DFT results

At the r²SCAN level, a self-trapped hole polaron in Ag2 In2 S5 Zn1 (Cm) (remark: no self-trapped carrier was found) shows a trapping energy of 0.00 eV. At the r²SCAN level, Ag1 Mg1 Y2 (P4/mmm) shows an elastic constant (C11) of 80.8 GPa, an elastic constant (C12) of 48.9 GPa, an elastic constant (C13) of 40.4 GPa, an elastic constant (C33) of 61.8 GPa, an elastic constant (C44) of 34.4 GPa and an elastic constant (C66) of 38.1 GPa. At the HSE level, Eu2FeH6 (Fm-3m) shows an electronic permittivity of 4.85, a refractive index of 2.20, a birefringence of 0.000, a reflectance below the gap of 0.141 and an electronic polarisability of 12.8 Å³ per formula unit. According to HSE06 with spin–orbit coupling, p-type conduction in Ag1 O4 V1 Zn1 (I-4) (remark: The holes are so heavy that they may hop rather than move in bands, which the calculation assumes) has a Seebeck coefficient at 900 K (doping 1e+18 per cm³) of 885 μV/K, a Seebeck coefficient at 900 K (doping 1e+19 per cm³) of 687 μV/K, a Seebeck coefficient at 900 K (doping 1e+20 per cm³) of 488 μV/K and a Seebeck coefficient at 900 K (doping 1e+21 per cm³) of 288 μV/K. At the r²SCAN level, HfNi6Sn (P4/mmm) shows a mean Bader charge (Hf) of 1.60 e, a mean Bader charge (Ni) of -0.36 e and a mean Bader charge (Sn) of 0.56 e. At the HSE level, a pair made of a N substitutional on O and a Ge substitutional on Y in cubic Y2O3 (remark: Ge_Y–N_O(+5) may not be converged) shows a transition level above valence band (+5/+4) of 0.31 eV and a transition level below conduction band (+5/+4) of 5.35 eV. At the r2SCAN+rVV10 level, Au1 Ir1 Te4 (P2/m) shows a volume of 26.5 Å³/atom. At the r2SCAN+rVV10 level, Al1 Ba2 Sb2 (Ibam) shows a mean interband ε2 from 800 to 2500 nm of 7.4. At the HSE level, As2 Ga1 Ge2 Li1 Si5 (P3m1) shows a calculated band gap of 0.16 eV. At the rVV10 level, rocksalt LiBr shows a bulk modulus of 29 GPa. When it is measured, the bulk modulus is 23.52 GPa (298 K, isothermal). At the B3LYP level, ferroelectric LiNbO3 (R3c) shows an elastic constant C33 of 234 GPa, an elastic constant C44 of 52.7 GPa and an elastic constant C66 of 67.6 GPa. Experimentally, it has a C33 of 245 GPa (trigonal, single crystal, 298 K), a C44 of 60 GPa (single crystal) and a C66 of 75 GPa (single crystal). At the PET-OMAD-S (machine-learned potential) level, Al4 As2 N1 Sb1 (I-4) shows a lowest optical phonon at the zone centre (negative if imaginary) of 98.42 cm⁻¹. At the r2SCAN+U level, Bi5 O12 V2 (C2) shows a net magnetic moment of 0.00 μB/atom. According to PET-OMAD-S (machine-learned potential), Al4 Sr1 Y1 (F-43m) (+1% biaxial strain in (110), no Poisson relaxation) (remark: without LO-TO splitting) has a highest zone-center phonon frequency of 326 cm-1. According to r2SCAN+rVV10, Ba1 P2 Se8 Sn1 (P-3) has an energy above hull of 84 meV/atom, a cohesive energy of 3.43 eV/atom, a density of 4.98 g/cm³ and a formation energy with spin-orbit coupling of -0.564 eV/atom. At the r²SCAN level, As1 Ca1 O5 Sc1 (C2/c) shows a strongest infrared line of 521 cm-1, a strongest infrared line's intensity of 1481 km/mol, a total infrared intensity of 6487 km/mol and a highest polar longitudinal frequency of 889 cm-1. At the LDA level, a Cl substitutional on S in cubic ZnS (1 out of 16) shows a calculated widest gap near the Fermi level of 1.772 eV and a calculated gap between filled and empty levels of 0.000 eV. In experiments on undoped ZnS (zincblende, F-43m), the band gap is 3.7 eV (300 K). At the r2SCAN+rVV10 level, CsN2H5S2O6 (P212121) shows an energy above hull of 58 meV/atom, a cohesive energy of 3.96 eV/atom and a density of 2.79 g/cm³. At the r2SCAN with the gap of HSE06, with independent particles level, Sr2Ti2As2OF2 (I4/mmm) shows a film's extinction coefficient k at 365 nm of 1.39 and a film's refractive index n at 365 nm of 2.89. According to TPSS, TiZrV2N4 (P3m1) has a density of states within about 0.2 eV of the Fermi level of 0.573 states/eV per atom. According to GGA-PBEsol, Al8 Co1 Ta2 Ti1 (Pmm2) has a density of states within about 0.4 eV of the Fermi level of 0.522 states/eV per atom. According to r²SCAN, Co7 Si6 Y4 (Im-3m) has a Curie temperature of 200 K, a mean field temperature of 242 K, a Curie Weiss temperature of 242 K and a magnon bandwidth of 109 meV. At the HSE level, C on O's site in amorphous ZrO2 (mean over sites) (remark: this method missed its lab check; a learned potential made the glass) shows a vertical level above valence band (charge 0 to +1) of 1.66 eV, a vertical level below conduction band (charge 0 to +1) of 3.55 eV, a vertical level above valence band (charge -1 to 0) of 1.64 eV, a vertical level below conduction band (charge -1 to 0) of 3.57 eV, a vertical level above valence band (charge -1 to -2) of 4.12 eV and a vertical level below conduction band (charge -1 to -2) of 1.09 eV. At the r2SCAN+rVV10 with HSE06 band edges level, Li on Be's site in Cd3BeTe4 (I-42m) (in the growth that favours it most) shows a formation energy with Fermi level in mid gap of 0.03 eV.